Simulation summary

LiSiB in F4̄3m, No. 216 by AMSET (on r2SCAN's bands) -> mobility of electrons in the cell 1252.0 cm²/(V s), mobility of holes in the cell 866.6 cm²/(V s)
Ta2Nb5 in I4/mmm by r2SCAN meta-GGA -> calculated band gap with spin-orbit coupling 0.00 eV
Ti4AuC3 in P63/mmc by r2SCAN meta-GGA -> plasma frequency 3.15 eV, rms Fermi velocity 3.32 ×10⁵ m/s, resistivity times mean free path 18.0 ×10⁻¹⁶ Ω m², lowest plasma frequency 3.04 eV, highest plasma frequency 3.36 eV, resistivity times mean free path along best axis 16.2 ×10⁻¹⁶ Ω m²
ZrS₃ monolayer/Ru (101̄1) by r2SCAN+rVV10 (remark: the sheet didn't stay whole) -> unrelaxed work of separation 4.198 J/m², spacing 1.719 Å, work function of the contact 5.022 eV, change of vacuum level on adding the sheet -0.228 eV
LaCoP in I4₁md, No. 109, (001) biaxial strain, ε = -0.8% by HSE06 hybrid DFT -> volume 18.4 Å³/atom
NaTa₀.₂₅Sb₀.₇₅O₃/YGaO₃ heterojunction on a (001) SrTiO₃ substrate by a dielectric-dependent hybrid+SOC (remark: this method failed a lab check: barrier for electrons) -> electron barrier from the first layer into the second 2.344 eV
Pd₂In in Pnma, No. 62 by r2SCAN meta-GGA -> mean Bader basin volume (Pd) 17.2 Å³, mean Bader basin volume (In) 15.1 Å³
rock-salt magnesium oxide, complex of a substitutional Ti impurity at the Mg site and a substitutional Li impurity at the Mg site (TiMg–LiMg) by r2SCAN meta-GGA -> binding energy (positive if they attract) (Li_Mg(-1) + Ti_Mg(+2) → Li_Mg–Ti_Mg(+1)) 1.02 eV, binding energy (positive if they attract) (Li_Mg(-1) + Ti_Mg(+1) → Li_Mg–Ti_Mg(0)) 0.55 eV, binding energy (positive if they attract) (Li_Mg(-1) + Ti_Mg(0) → Li_Mg–Ti_Mg(-1)) 0.09 eV